HSE06+D3(BJ) gives hexagonal Sb2Te a volume of the unit cell of 266.3 Å³ and a number of formula units Z of 3.
BEEF-vdW gives TaNi2Al3 in P4/mmm a volume of the unit cell of 81.99 Å³, a number of formula units Z of 1 and a volume per atom of 13.66 Å³.
MACE-MPA-0 (machine-learned potential) predicts that cubic zinc selenide has a volume of the unit cell (Z = 4) of 189.9 Å³ and a volume per atom of 23.74 Å³.
r2SCAN+D3(BJ) gives MgSn5O6 in P4mm a volume of the unit cell of 207.5 Å³, a number of atoms in the cell of 12 and a volume per atom of 17.29 Å³.
HSE06+D3(BJ) predicts that C10H4P2S2 in P2_1/c has a volume of the unit cell (Z = 2) of 412.2 Å³.
r2SCAN predicts that Ce2MgGe2 in P4/mbm has a volume of the unit cell of 249.2 Å³ and a number of atoms in the cell of 10.
LDA predicts that ScCd2 in P6/mmm has a volume of the unit cell of 59.79 Å³ and a number of formula units Z of 1.
r2SCAN+rVV10 predicts that PtO(SeO4) in P2_12_12_1 has a volume of the unit cell of 377.4 Å³ and a number of formula units Z of 4.
r2SCAN predicts that Ga3Al2P4As in R3m has a volume of the unit cell (hexagonal axes, 30 atoms) of 624.5 Å³.
PBE gives Zr3CN2 in C2/m a volume of the unit cell (Z = 2) of 149.6 Å³ and a volume per atom of 12.47 Å³.
r2SCAN+rVV10 gives cadmium gallium selenide (CdGa2Se4) in R3 a volume of the unit cell (hexagonal axes, Z = 18) of 3411 Å³.
LDA gives GaBAs2 in P-6m2 a volume of the unit cell (4 atoms) of 88.86 Å³.
r2SCAN predicts that AgCr2Se3Br in Ima2 has a volume of the unit cell (28 atoms) of 633.1 Å³.
r2SCAN predicts that CsScSn2F8 in P-1 has a volume of the unit cell (12 atoms) of 230.6 Å³.
rVV10 predicts that WReSe4 in Pmmn has a volume of the unit cell of 255.2 Å³ and a number of atoms in the cell of 12.
r2SCAN predicts that Ca2La3Ge5 in P6_3/mmc has a volume of the unit cell (Z = 2) of 580.8 Å³.